## AlGa7N8 in P3m1, No. 156
r2SCAN meta-GGA results
volume of the conventional unit cell: 180.0 Å³
number of formula units Z: 1
volume per atom: 11.25 Å³